Computed values

formula	space group	method	result
AuGaS2	I-42d, tetragonal	r2SCAN	unit-cell volume (Z = 4) 342.8 Å³
GdRhAs	Pnma, orthorhombic	r2SCAN	unit cell volume 225.6 Å³; number of formula units Z 4